The 193Ir Mössbauer spectrum of Ba14Ir3Au6 [P3m1] was studied in r²SCAN, where its mean isomer shift against Ir metal equals 2.82 mm/s.
Within r²SCAN, recoil-free γ-ray resonance absorption by iridium-193 in Zr2CoIr3Si4 [P-4m2] is found to have a mean isomer shift against Ir metal of 1.11 mm/s.
Within r²SCAN, recoil-free γ-ray resonance absorption by iridium-193 in Sc2CoIr3Si4 [P-4m2] is found to have a mean isomer shift against Ir metal of 1.26 mm/s.